Simulation summary

According to DFT (r2SCAN), Ca2Au3In5 [Cmc21] has a plasma energy ħω_p of 3.96 eV, a v_F,rms of 5.85 ×10⁵ m/s, a ρ·λ of 19.7 ×10⁻¹⁶ Ω m², a smallest principal plasma frequency of 2.59 eV, a largest intraband plasma frequency of 5.02 eV and a resistivity–mean free path product along the best axis of 12.8 ×10⁻¹⁶ Ω m².
At the DFT (r2SCAN) level, Sb1 Ti1 V1 [Pmmn, No. 59] shows a (ρλ)_max (worst transport axis) of 69.8 ×10⁻¹⁶ Ω m².